Crystal; Space group; Method; Remark; Result
InAu2BiO4; C2/c; r²SCAN+rVV10; -; "volume of the conventional unit cell 519.4 Å³; number of formula units Z 4"
LaPt2PdSi2; P-3m1; GGA-PBEsol; -; volume of the conventional unit cell (Z = 1) 106.0 Å³
Zr3N2F6; P-62m; HSE06; -; volume of the conventional unit cell (Z = 1) 156.4 Å³
In6Ag2Ni; P-3m1; GGA-PBEsol; -; "volume of the conventional unit cell 197.4 Å³; number of atoms in the cell 9"
HgVLu; I4mm; GGA-PBEsol; not the ground state; volume of the conventional unit cell (Z = 2) 122.3 Å³
MoVN; I41md; GGA-PBEsol; -; "volume of the conventional unit cell 131.3 Å³; number of atoms in the cell 12"
ZnCd2MgS4; P3m1; PET-MAD-S 1.6 (machine-learned potential); -; volume of the conventional unit cell (8 atoms) 185.7 Å³
Hf2ZrSSe5; Cm; HSE06+D3; -; "volume of the conventional unit cell 454.1 Å³; number of atoms in the cell 18"
Y5Co2B6; R-3m; r²SCAN+rVV10; -; "volume of the conventional unit cell (hexagonal axes) 583.8 Å³; number of formula units Z 3"
Tb2Tc3Ga; P63/mmc; r²SCAN; -; "volume of the conventional unit cell 220.1 Å³; number of atoms in the cell 12"
Al2Ga2N3As; P3m1; rMS-RPBEl; -; "volume of the conventional unit cell 107.5 Å³; number of formula units Z 1"
Ca2Pd4SiGeBi2; Amm2; r²SCAN; -; "volume of the conventional unit cell 429.1 Å³; number of formula units Z 2; volume per atom 21.46 Å³"
ScZr2Sb; I-4; r²SCAN; -; "volume of the conventional unit cell 746.2 Å³; number of formula units Z 8; volume per atom 23.32 Å³"
erbium orthovanadate; I41/amd; vdW-DF2; -; volume of the conventional unit cell (24 atoms) 333.4 Å³
MoMgSrBaO6; F-43m; GGA-PBEsol; -; "volume of the conventional unit cell 505.4 Å³; number of atoms in the cell 40; volume per atom 12.63 Å³"
Sn2VO4F; P-1; r²SCAN+rVV10; -; "volume of the conventional unit cell 96.48 Å³; number of atoms in the cell 8"